Calculated properties

lithium barium magnesium silicide (Li₂BaMg₂Si₂) (R-3m) | r²SCAN + spin-orbit coupling (remark: The undoped crystal's own electrons and holes change the coefficient by 10 μV/K or more up to 10²⁰ per cm³ at 300 K, up to 10²⁰ at 600 K and up to 10²⁰ at 900 K, and the second set's often at heavier doping and lower temperature too. Those values, of which some even have their sign reversed, hang on the overlap, and on giving electrons and holes the same relaxation time. r2SCAN can close a real gap. HSE06 gives these bands no gap) | Seebeck coefficient at zero doping and 300 K with 1/τ(E) ∝ DOS(E): -12 uV/K | Seebeck coefficient at zero doping and 600 K with 1/τ(E) ∝ DOS(E): -16 uV/K | Seebeck coefficient at zero doping and 900 K with 1/τ(E) ∝ DOS(E): -19 uV/K
CaY₂Al intermetallic (Immm) | r2SCAN | absorption cross section per particle volume (C_abs/V) for a small sphere immersed in water, 400 to 700 nm: 20 μm²/μm³ | absorption cross section per particle volume (C_abs/V) for a small sphere immersed in water, 700 to 1350 nm: 7.2 μm²/μm³
Bi2Sb2S3 (R-3m), electrons | r²SCAN + spin-orbit coupling (remark: The undoped crystal's own electrons and holes change the coefficient by 10 μV/K or more up to 10¹⁸ per cm³ at 300 K, up to 10¹⁹ at 600 K and up to 10²⁰ at 900 K, and the second set's often at heavier doping and lower temperature too. Those values hang on the gap, and on giving electrons and holes the same relaxation time. r2SCAN usually makes a gap too narrow. HSE06 gives these bands a gap of 0.20 eV) | thermoelectric power (TEP) at 900 K with doping of 1e+18 per cubic centimetre: -40 uV/K | thermoelectric power (TEP) at 900 K with doping of 1e+19 per cubic centimetre: -59 uV/K | thermoelectric power (TEP) at 900 K with doping of 1e+20 per cubic centimetre: -168 uV/K | thermoelectric power (TEP) at 900 K with doping of 1e+21 per cubic centimetre: -99 uV/K
Y₂AlSn intermetallic (P2₁/m) | r2SCAN | real part of the dielectric function at 633 nm: 5.8 | imaginary permittivity ε″ at 633 nm: 13
Se3 Sn4 Te1 (Pm) | r²SCAN+rVV10 | Sn 5s orbital occupancy per atom: 1.8 | band center ε_5s − E_VBM of occupied Sn states: -6.11 eV | Sn 5p orbital occupancy per atom: 1.9 | Te 5s orbital occupancy per atom: 1.8 | band center ε_5s − E_VBM of occupied Te states: -11.25 eV | Te 5p orbital occupancy per atom: 4.3
Cl4 F1 K2 Ti1 (P4/mmm) | r2SCAN | net magnetic moment μ: 0.12 μB/atom
Ga1 Li1 S1 Te1 (Cc) | PBEsol | bulk modulus K: 37 GPa
cerium protactinium vanadium oxide (CePaV₂O₈) (C2) | r²SCAN+U | energy above hull (E_hull): 69 meV per atom | density ρ: 7.01 g/cc
As4 Si1 Sn1 Zn2 (I-4), Al(Si), in the growth limit that most favours this defect | r²SCAN with HSE06 band edges | defect formation energy E^f for a mid-gap Fermi level: -0.15 eV
BaPd₂Sn₂ intermetallic (C2/m) | r2SCAN | Pd quadrupolar coupling constant CQ (absolute value): 96.4 MHz | highest zero-field quadrupole resonance frequency of the Pd nuclei: 27.4 MHz | electric field gradient Vzz at Sn: 14.6 ×10²¹ V/m² | ηQ(Sn): 0.16
Pt3ZrS5Te3 (P3m1) | BEEF-vdW | formation energy per atom: -0.52 eV/atom
ZrMnGe (Pnma), (100) surface, ending in Zr over Mn | r2SCAN | E_vac − EF: 2.95 eV
Y2Se3 (P-3m1) | LDA | E_onset (α = 10 μm⁻¹): 2.088 eV | reflectivity at 589 nm: 34.36 % | 589 nm refractive index: 3.766 | extinction coefficient at 589 nm: 0.484 | 193 nm refractive index: 1.686 | extinction coefficient at 193 nm: 2.266
MgV4Sb2(PO4)6 (C2) | r²SCAN+U | maximum spin moment within an atomic sphere: 2.20 μB | altermagnetic stabilisation energy, min E_other − min EAM: -0.8 meV per magnetic atom
Gd₃Au₇Sn₃ intermetallic (P6₃/m) | r2SCAN | product of resistivity and electron mean free path along the least favourable axis: 26.5 ×10⁻¹⁶ Ω m²
barium erbium ruthenium oxide (Ba₄ErRu₃O₁₂) (Cm) | r2SCAN | volume per atom: 14.4 Å³/atom
zincblende gallium monophosphide, at T = 300 K | r2SCAN | cubic-to-harmonic force ratio in percent at classical thermal displacements: 15 | percent 4-phonon contribution to τ⁻¹ of heat-carrying phonons: 15 | percentage contribution of tunneling to thermal conductivity: 0.00
beta-trisilicon tetranitride, B(Si)-B(Si) | HSE06 (remark: shallow levels aren't counted) | lowest stable charge state: -2 e
antifluorite disodium selenide (Fm-3m), Seᵢ, in the growth limit that most favours this defect | r²SCAN+rVV10 with HSE06 band edges (remark: further charges may be stable) | formation energy at the VBM for charge state +3: 1.04 eV | formation energy at the VBM for charge state +2: 0.39 eV | formation energy at the VBM for charge state +1: 0.81 eV | formation energy at the VBM for charge state 0: 1.19 eV | formation energy at the VBM for charge state -1: 3.52 eV | formation energy at the VBM for charge state -2: 6.04 eV
C8 Cr1 Ta4 W1 Zr2 (P-1) | PBEsol+DMFT | calculated band gap: 0.00 eV
alpha-rhombohedral elemental boron, (11-20) in-plane biaxial strain of +2.4%, no out-of-plane cell relaxation | HSE06 | electron effective mass: 0.57 m0 [measured: unstrained B (β-rhombohedral, R-3m): electron mass 4.5 m_e]
Ca2Ge4AsP3 (Pm) | LDA | volume per atom: 20.1 Å³/atom
C₁₃H₁₉ClGeN₂ (P-1) | r²SCAN+rVV10 | electric field gradient Vzz at Ge: -22.8 ×10²¹ V/m² | ηQ(Ge): 0.23 | Ge quadrupolar coupling constant CQ (absolute value): 108 MHz | highest zero-field quadrupole resonance frequency of the Ge nuclei: 18.0 MHz | electric field gradient Vzz at Cl: 12.9 ×10²¹ V/m² | ηQ(Cl): 0.18
Br4 I2 Os1 Tl2 (C2/m) | r²SCAN+rVV10 | net magnetic moment μ: 0.00 μB/atom
indium gallium aluminum antimonide (In₂Ga₂AlSb₅) (R3m) | LDA | formation energy per atom: -0.12 eV/atom
cerium neptunium zirconium nitride (Ce₂NpZrN₄) (P2/m) | r2SCAN | density of states at the Fermi energy including spin-orbit interaction: 0.83 per eV per atom
Ru₂CuAl₃ intermetallic (Cmmm), 5 GPa | SOGGA | volume per atom: 12.7 Å³/atom
scandium germanide (Sc₃Ge) (P4₂/n) | r2SCAN | formation energy per atom: -0.57 eV/atom
(010) C₄H₁₄CdCl₄N₂ surface (P2₁/c), Cl termination above H, from the bulk band edges | r²SCAN+rVV10 | surface electron affinity χ: 3.05 eV
Ta₃Pd intermetallic (Cmmm) | LDA | lowest optical-branch frequency at the BZ center (negative for an imaginary mode): 62.48 cm^-1
As1 In6 N1 P4 (P3m1) | PET-OMAD-S (machine-learned potential) | lowest optical-branch frequency at the BZ center (negative for an imaginary mode): 29.37 cm^-1
strontium tin telluride (Sr₄SnTe₅) (R-3m) | HSE06 | calculated lowest direct bandgap: 2.00 eV | calculated SOC-corrected band gap: 1.78 eV